Crystal, Space group, Case, Method, Remark, Result, measured
tetragonal β-Bi₂O₃, -, -, r2SCANh, -, calculated minimum direct energy gap 2.79 eV; calculated density 8.95 g/cm³; decomposition energy (negative if stable) 8 meV per atom, "band gap = 2.58 eV (β, tetragonal), density = 9.14 g/cm³ (β, tetragonal)"
Ge4Te3Se, R3m, -, DFT-LDA, -, Debye temperature from elastic constants 266.8 K, -
Nb₃Fe₄B₇, Cmcm, -, r2SCAN meta-GGA, -, Nb 4d PDOS at EF (states/eV/Nb atom) 0.40; Fe 3d PDOS at EF (states/eV/Fe atom) 0.61; B 2p PDOS at EF (states/eV/B atom) 0.077, -
TaFe₄Si, P6₃mc, -, r2SCAN meta-GGA, -, bulk modulus B 205 GPa, -
ZrNiGe, Pnma, -1% axial strain in the [010] direction, r2SCAN meta-GGA, -, V/N 15.5 Å3/atom, -
Si2CSn, Fmm2, "+3% biaxial strain in the (010) plane, other dimensions held", DFT (PBEsol), -, minimum optical phonon frequency ω_min at the Γ point (imaginary modes negative) 125.6 cm⁻¹, -
BaSiTe₃, P-1, -, r2SCAN meta-GGA, -, V/N 37.5 Å3/atom, -
Sc3Ir2Ga, P4/mmm, -, r2SCAN meta-GGA, -, free-carrier plasma frequency 3.70 eV; r.m.s. Fermi speed 4.69 ×10⁵ m/s; resistivity–mean free path product (ρλ) 18.2 ×10⁻¹⁶ Ω m²; smallest principal plasma frequency 3.68 eV; max. plasma freq. 3.75 eV; ρ0λ along the best axis 16.9 ×10⁻¹⁶ Ω m², -
Ca2Zn4Ga3Si, P-4m2, "neutral Ca vacancy, 30-atom cell, from the pure elements", DFT (PBEsol), -, ΔEf 3.24 eV, -
Mn₂CoGe, P4/mmm, -, HSE06 hybrid DFT, doubtful: it relaxed to a cell whose proportions differ from the given one's by over 8%, polycrystalline shear wave velocity 2.973 km/s; Debye temperature from elastic constants 396.7 K, -
CaGa2As2, P63/mmc, at 600 K, r2SCAN meta-GGA, -, phonon frequency below which 50% of the heat is carried 67 cm⁻¹; phonon frequency below which 90% of the heat is carried 142 cm⁻¹, -
2H-SiC, P63mc, "(10-11) surface, ending in Si over C", r2SCAN meta-GGA, -, surface energy γ̄ (mean of top and bottom surfaces) 3.77 J/m²; mean surface stress (fxx + fyy)/2 (tension positive) -0.7 N/m, SiC (phase not stated): mean surface energy = 2.8 J/m² (ceramic)
AuGaO₂, R-3m, -, r2SCAN meta-GGA, -, avg. Bader vol. (Au) 18.9 Å³; avg. Bader vol. (Ga) 7.1 Å³; avg. Bader vol. (O) 11.1 Å³, -
CoAl2Si2, C2/m, -, r2SCAN meta-GGA, -, V/N 13.9 Å3/atom, -
OsIBr₃, Cc, -, r2SCAN+rVV10, -, hull distance 52 meV per atom; atomization energy per atom 3.01 eV per atom; calculated density 6.27 g/cm³; SOC-corrected formation energy -0.126 eV per atom, -
Mg2Cd3Se5, I-4m2, -, r2SCAN meta-GGA, -, "phononic thermal conductivity κph parallel to the crystallographic a axis at 300 K from the BTE at the r2SCAN level 6.02 W m⁻¹ K⁻¹; component of the lattice thermal conductivity tensor along b at 300 K (DFT-r2SCAN, BTE) 6.02 W m⁻¹ K⁻¹; c-axis lattice thermal conductivity at 300 K from the Boltzmann transport equation with r2SCAN 4.33 W m⁻¹ K⁻¹; r2SCAN BTE mean free path Λ50 at 50% thermal conductivity accumulation at 300 K 86.7 nm; isotopically pure average lattice thermal conductivity at 300 K (r2SCAN, BTE) 5.59 W m⁻¹ K⁻¹; τ_4ph⁻¹/τ_tot⁻¹ for heat-carrying modes (r2SCAN-BTE, T = 300 K) 21.2 %", -